At the r2SCAN level, the Hf-Ta-Co compound HfTaCo₄ (P4/mmm) shows a total magnetic moment per formula unit of 0.00 μB. According to AM05, the uranium nickel antimonide UNiSb₂ (P4/nmm) (remark: not the ground state) has a total spin moment of 1.62 μB per formula unit.